DFT results

Calculations on BiKO6PbTe in R-3, rhombohedral with r2SCANh yield a cell volume (hexagonal axes) of 1027 Å³ and a number of atoms in the cell of 60.
With Stillinger-Weber (force field), we obtain for CdZn4SeTe4 in R3m a cell volume (hexagonal axes) of 845.4 Å³, a number of formula units Z of 3 and a volume per atom of 28.18 Å³.
Calculations on CrNiO8Pr2Sr2 in Amm2, orthorhombic with r2SCAN+rVV10 yield a cell volume of 360.4 Å³ and a number of atoms in the cell of 28.
With DFT (PBE), we obtain for Al6OZr10 in P-31m, trigonal a cell volume (17 atoms) of 329.6 Å³ and a volume per atom of 19.39 Å³.
Calculations on β-GeS2 in P21/c with BEEF-vdW yield a cell volume (Z = 16) of 1399 Å³.
With MACE-MPA-0 (machine-learned potential), we obtain for Cu6TaVTe8 in P-4m2 a cell volume of 432.6 Å³ and a number of atoms in the cell of 16.
Calculations on rock salt rubidium hydride in Fm-3m, cubic with DFT-LDA yield a cell volume of 193.8 Å³, a number of formula units Z of 4 and a volume per atom of 24.22 Å³.
With r2SCAN meta-GGA, we obtain for Hf4SiC2S in P-6m2 a cell volume (Z = 1) of 121.4 Å³.